DFT results

1. KCuZnTe2 [I-4m2]: HSE06 calculated least direct gap 2.04 eV
2. 2H-LiTaS2: HSE06 calculated least direct gap 2.13 eV
3. PtIn2I6 [R-3]: r2SCAN+rVV10 calculated least direct gap 0.67 eV
4. Ba2OI2 [Ibam]: HSE06 calculated least direct gap 4.27 eV
5. zinc blende beryllium selenide [F-43m]: r2SCAN calculated least direct gap 4.99 eV [observed: smallest direct gap 5.5 eV (zincblende, direct gap at zone centre)]
6. scheelite strontium tungstate [I41/a]: HSE06 calculated least direct gap 6.06 eV
7. molybdenum dibromide dioxide [Cc]: HSE06 calculated least direct gap 2.14 eV
8. rubidium tetrafluoroborate [I-4]: r2SCAN+rVV10 calculated least direct gap 9.25 eV